Simulation summary

Sc3Au4Al7 (space group C2/m, No. 12) | r2SCAN meta-GGA | DOS at E_F: 0.32 per eV per atom
Ca3Mg4Au4 (space group Immm) | r2SCAN meta-GGA | DOS at E_F: 0.43 per eV per atom
Nb5MoMn4 (space group P4/mmm, No. 123) | r2SCAN meta-GGA | DOS at E_F: 0.45 per eV per atom
Sr4Ag2Zn (space group R-3m) | r2SCAN meta-GGA | DOS at E_F: 0.81 per eV per atom
Ag2Au4Ga (space group Cmmm, No. 65) | r2SCAN meta-GGA | DOS at E_F: 0.28 per eV per atom
CaAg7Zn5 (space group Imm2, No. 44) | r2SCAN meta-GGA | DOS at E_F: 0.31 per eV per atom
CaCu5-type NdPt5 | r2SCAN meta-GGA | DOS at E_F: 0.65 per eV per atom
BaSrRh4Sn2 (space group P-6m2, No. 187) | r2SCAN meta-GGA | DOS at E_F: 0.60 per eV per atom